First-principles data

IrAlO4 [I4_1md] by HSEsol → density of states within about 0.4 eV of the Fermi level 0.166 states/eV per atom
CsSnH [Ama2], +2.25% shear strain between [010] and [100] by optB86b-vdW → calculated smallest direct gap 0.771 eV